First-principles data

r2SCAN with HSE06 band edges run on ZnRh2Se4 (space group Fd-3m), interstitial Rh, in the growth that favours it most (remark: further charges may be stable) finished: ΔEf(q = +1) with the Fermi energy at the VBM = 1.48 eV, ΔEf(q = 0) with the Fermi energy at the VBM = 2.36 eV
r2SCAN with HSE06 band edges run on tetragonal lead tellurite, O_i center, at the chemical potential limit most favorable to the defect (remark: further charges may be stable) finished: ΔEf(q = +2) with the Fermi energy at the VBM = -0.36 eV, ΔEf(q = +1) with the Fermi energy at the VBM = 0.38 eV, ΔEf(q = 0) with the Fermi energy at the VBM = 0.95 eV, ΔEf(q = -1) with the Fermi energy at the VBM = 3.50 eV, ΔEf(q = -2) with the Fermi energy at the VBM = 5.59 eV
r2SCAN+rVV10 with HSE06 band edges run on monoclinic DyTb2Cs3S6 (space group C2/m), H_i center, at the chemical potential limit most favorable to the defect finished: ΔEf(q = +1) with the Fermi energy at the VBM = -0.01 eV, ΔEf(q = -1) with the Fermi energy at the VBM = 4.01 eV
r2SCAN+rVV10 with HSE06 band edges run on hexagonal CuSrSb (space group P63/mmc), V_Cu center, at the chemical potential limit most favorable to the defect (remark: Its formation energy is below zero at every Fermi level, so either the crystal takes up this defect in bulk, or a competing phase that would limit it isn't listed) finished: ΔEf(q = 0) with the Fermi energy at the VBM = -0.11 eV, ΔEf(q = -1) with the Fermi energy at the VBM = -0.10 eV
r2SCAN+rVV10 with HSE06 band edges run on HfSnS3 (space group Pnma), Hf on Sn's site, in the growth that favours it most (remark: further charges may be stable) finished: ΔEf(q = +2) with the Fermi energy at the VBM = 0.02 eV
r2SCAN with HSE06 band edges run on B1 yttrium mononitride, Si_N center, at the chemical potential limit most favorable to the defect (remark: further charges may be stable) finished: ΔEf(q = 0) with the Fermi energy at the VBM = 4.42 eV, ΔEf(q = -1) with the Fermi energy at the VBM = 5.51 eV
r2SCAN with HSE06 band edges run on orthorhombic calcium magnesium silicide (space group Pnma), H_i center, at the chemical potential limit most favorable to the defect (remark: further charges may be stable) finished: ΔEf(q = +1) with the Fermi energy at the VBM = 0.95 eV, ΔEf(q = -1) with the Fermi energy at the VBM = 0.97 eV
r2SCAN+rVV10 with HSE06 band edges run on zinc blende cadmium telluride, In_Cd center, at the chemical potential limit most favorable to the defect finished: ΔEf(q = +1) with the Fermi energy at the VBM = -0.79 eV, ΔEf(q = 0) with the Fermi energy at the VBM = 0.77 eV, ΔEf(q = -1) with the Fermi energy at the VBM = 2.61 eV
r2SCAN with HSE06 band edges run on tetragonal Cd2GeSiP4 (space group I-4), V_Si center, at the chemical potential limit most favorable to the defect finished: ΔEf(q = +3) with the Fermi energy at the VBM = 1.67 eV, ΔEf(q = +2) with the Fermi energy at the VBM = 1.02 eV, ΔEf(q = +1) with the Fermi energy at the VBM = 1.31 eV, ΔEf(q = 0) with the Fermi energy at the VBM = 1.75 eV, ΔEf(q = -1) with the Fermi energy at the VBM = 3.32 eV, ΔEf(q = -2) with the Fermi energy at the VBM = 4.94 eV
r2SCAN with HSE06 band edges run on Sr4O(SeO3)Se2 (space group Pm), O vacancy, site 1a at 0.88 0 0.59, in the growth that favours it most (remark: further charges may be stable) finished: ΔEf(q = +2) with the Fermi energy at the VBM = 0.34 eV, ΔEf(q = +1) with the Fermi energy at the VBM = 0.24 eV, ΔEf(q = 0) with the Fermi energy at the VBM = 0.71 eV, ΔEf(q = -1) with the Fermi energy at the VBM = 2.83 eV, ΔEf(q = -2) with the Fermi energy at the VBM = 4.76 eV, ΔEf(q = -3) with the Fermi energy at the VBM = 7.05 eV
r2SCAN with HSE06 band edges run on monoclinic FeSbSe (space group P21/c), Br_Se center, at the chemical potential limit most favorable to the defect finished: ΔEf(q = +1) with the Fermi energy at the VBM = 0.65 eV, ΔEf(q = 0) with the Fermi energy at the VBM = 1.29 eV, ΔEf(q = -1) with the Fermi energy at the VBM = 2.53 eV
r2SCAN with HSE06 band edges run on monoclinic BiLuO3 (space group C2/c), Pb_Bi center, at the chemical potential limit most favorable to the defect finished: ΔEf(q = 0) with the Fermi energy at the VBM = 1.12 eV, ΔEf(q = -1) with the Fermi energy at the VBM = 2.33 eV
r2SCAN with HSE06 band edges run on bridgmanite (magnesium metasilicate) (space group Pnma), H_i center, at the chemical potential limit most favorable to the defect finished: ΔEf(q = +1) with the Fermi energy at the VBM = -1.49 eV, ΔEf(q = 0) with the Fermi energy at the VBM = 5.39 eV, ΔEf(q = -1) with the Fermi energy at the VBM = 10.56 eV
r2SCAN with HSE06 band edges run on ZrCuSiAs-type ZnLaAsO (space group P4/nmm), Se_As center, at the chemical potential limit most favorable to the defect finished: ΔEf(q = +1) with the Fermi energy at the VBM = -0.27 eV, ΔEf(q = 0) with the Fermi energy at the VBM = 1.04 eV
r2SCAN with HSE06 band edges run on In2TiO5 (space group Pnma), In on Ti's site, in the growth that favours it most finished: ΔEf(q = +2) with the Fermi energy at the VBM = 1.36 eV, ΔEf(q = 0) with the Fermi energy at the VBM = 2.84 eV, ΔEf(q = -1) with the Fermi energy at the VBM = 3.90 eV
r2SCAN+rVV10 with HSE06 band edges run on orthorhombic ZnErCsSe3 (space group Cmcm), Cs_Er center, at the chemical potential limit most favorable to the defect (remark: further charges may be stable) finished: ΔEf(q = 0) with the Fermi energy at the VBM = 2.93 eV, ΔEf(q = -1) with the Fermi energy at the VBM = 3.62 eV, ΔEf(q = -2) with the Fermi energy at the VBM = 4.86 eV